Simulation summary

Compound, Space group, Functional, Result
Ba12Ag6In, #204, DFT-r2SCAN, elastic constant (C11) 28.7 GPa; elastic constant (C12) 7.8 GPa; elastic constant (C44) 7.9 GPa
EuRhIn2, #63, DFT-r2SCAN, "electrons per atom (filled shells, Eu 5d) 1.7; band centre from the Fermi level (filled shells, Eu 5d) -2.88 eV; electrons per atom (filled shells, Eu 4f) 6.8; band centre from the Fermi level (filled shells, Eu 4f) -0.37 eV; electrons per atom (filled shells, Rh 4d) 8.5; band centre from the Fermi level (filled shells, Rh 4d) -2.11 eV"